| compound | symmetry | case | theory | remark | ΔE (RPA) for Se(s) loss [eV per Se atom] |
|---|---|---|---|---|---|
| Ge₂Se₃ | R3̄m | reaction: release_Se | the RPA on a reaction (on r2SCAN's orbitals, with some energies from vdW-DF-cx) | from its rivals | -0.09 |